Calculated properties

diamond cubic silicon, Se–In complex (Se_Si–In_Si) by HSE06 → binding energy (positive if they attract) (Fermi level at the valence band's top) 1.45 eV, binding energy (positive if they attract) (Fermi level at mid-gap) 1.56 eV, binding energy (positive if they attract) (Fermi level at the conduction band's bottom) 0.95 eV, binding energy (positive if they attract) (between neutral defects) 1.96 eV
monoclinic gallia, N–N complex (N_O–N_O) by r²SCAN → binding energy (positive if they attract) (N_O(+1) + N_O(+2) → N_O–N_O(+3)) 2.87 eV, binding energy (positive if they attract) (N_O(+1) + N_O(+1) → N_O–N_O(+2)) 2.48 eV, binding energy (positive if they attract) (N_O(0) + N_O(0) → N_O–N_O(0)) 1.60 eV, binding energy (positive if they attract) (N_O(-1) + N_O(-1) → N_O–N_O(-2)) -0.44 eV
rutile germanium oxide, vacancy–F complex (V_Ge–F_O) by HSE06 (remark: F_O–v_Ge(+2) can rearrange into a lower defect; the host may rearrange around F_O–v_Ge(+2); a lower state of F_O–v_Ge(+2) may be missing; F_O–v_Ge can rearrange into a lower defect; v_Ge(0) can rearrange into a lower defect; the host may rearrange around v_Ge(0); v_Ge can rearrange into a lower defect) → binding energy (positive if they attract) (Fermi level at the valence band's top) 1.85 eV
calcium fluoride (space group Fm-3m), H–F complex (H_i–F_i) by HSE06 (remark: the host may rearrange around F_i(+1)) → binding energy (positive if they attract) (Fermi level at the host's own trapped hole's level) -0.17 eV
ZB indium(III) phosphide, vacancy–C complex (V_In–C_P) by HSE06 (remark: C_P–v_In(+3) can rearrange into a lower defect; C_P–v_In can rearrange into a lower defect; v_In(0) can rearrange into a lower defect; the host may rearrange around v_In(0); v_In can rearrange into a lower defect) → binding energy (positive if they attract) (C_P(-1) + v_In(0) + 4 h⁺ → C_P–v_In(+3)) 2.73 eV
rutile stannic oxide, N–Al complex (N_O–Al_Sn) by PBE0 (remark: N_O(+4) may not be converged; the host may rearrange around N_O(+4)) → binding energy (positive if they attract) (Al_Sn(0) + N_O(+4) → Al_Sn–N_O(+4)) 4.49 eV
hexagonal gallium(III) nitride, Mg–Mg complex (Mg_Ga–Mg_Ga) by HSE06 → binding energy (positive if they attract) (Mg_Ga(-1) + Mg_Ga(0) → Mg_Ga–Mg_Ga(-1)) 0.25 eV, binding energy (positive if they attract) (Mg_Ga(-1) + Mg_Ga(-1) → Mg_Ga–Mg_Ga(-2)) -0.51 eV
4H-silicon carbide (space group P63mc), vacancy–Al complex (V_Si–Al_Si) by HSE06 (remark: Al_Si–v_Si(-4) may not be converged; Al_Si–v_Si can rearrange into a lower defect; v_Si can rearrange into a lower defect) → binding energy (positive if they attract) (Al_Si(-1) + v_Si(-3) → Al_Si–v_Si(-4)) -1.16 eV
monoclinic zirconium oxide, Cl–C complex (Cl_O–C_O) by r²SCAN (remark: the host may rearrange around C_O–Cl_O(+7); C_O–Cl_O(+7) may not be converged; C_O(+6) may not be converged; a level of C_O–Cl_O may be missing) → binding energy (positive if they attract) (C_O(+6) + Cl_O(+1) → C_O–Cl_O(+7)) -0.17 eV
HfSiO4 (space group I41/amd), F on O's site next to a vacancy of Hf by r²SCAN → binding energy (positive if they attract) (F_O(+1) + v_Hf(-2) → F_O–v_Hf(-1)) 2.04 eV
baddeleyite-type hafnium dioxide, F–C complex (F_O–C_O) by HSE06 (remark: C_O–F_O(+7) has rearranged away from the named sites; C_O–F_O(+7) may not be converged; the host may rearrange around C_O(+6); C_O(+6) may not be converged) → binding energy (positive if they attract) (C_O(+6) + F_O(+1) → C_O–F_O(+7)) -1.20 eV
β-Si3N4 (space group P63/m), Hf on Si's site next to a vacancy of N by r²SCAN → binding energy (positive if they attract) (Hf_Si(0) + v_N(+3) → Hf_Si–v_N(+3)) 1.06 eV, binding energy (positive if they attract) (Hf_Si(0) + v_N(+1) → Hf_Si–v_N(+1)) 1.55 eV, binding energy (positive if they attract) (Hf_Si(0) + v_N(0) → Hf_Si–v_N(0)) 2.23 eV, binding energy (positive if they attract) (Hf_Si(0) + v_N(-1) → Hf_Si–v_N(-1)) 2.29 eV, binding energy (positive if they attract) (Hf_Si(-1) + v_N(-1) → Hf_Si–v_N(-2)) 2.19 eV, binding energy (positive if they attract) (Hf_Si(-1) + v_N(-2) → Hf_Si–v_N(-3)) 1.69 eV
zinc-blende Si0.5Ge0.5, H–B complex (H_i–B_Ge), compositionally ordered alloy by HSE06 → binding energy (positive if they attract) (Fermi level at the valence band's top) 0.79 eV, binding energy (positive if they attract) (Fermi level at mid-gap) 0.68 eV, binding energy (positive if they attract) (Fermi level at the conduction band's bottom) -0.13 eV, binding energy (positive if they attract) (between neutral defects) 1.59 eV
α-quartz silicon dioxide (space group P3221), Mg–Ge complex (Mg_Si–Ge_Si) by HSE06 (remark: the host may rearrange around Mg_Si(0)) → binding energy (positive if they attract) (between neutral defects) 0.23 eV
molybdenite (molybdenum(IV) sulfide) (space group P63/mmc), vacancy–W complex (V_S–W_Mo) by HSE06 → binding energy (positive if they attract) (W_Mo(0) + v_S(0) → W_Mo–v_S(0)) -0.03 eV, binding energy (positive if they attract) (W_Mo(0) + v_S(-1) → W_Mo–v_S(-1)) -0.07 eV
h-boron nitride, H–N complex (H_i–N_B) by PBE0 → binding energy (positive if they attract) (N_B(0) + H_i(+1) → N_B–H_i(+1)) 1.40 eV, binding energy (positive if they attract) (N_B(0) + H_i(0) → N_B–H_i(0)) 2.54 eV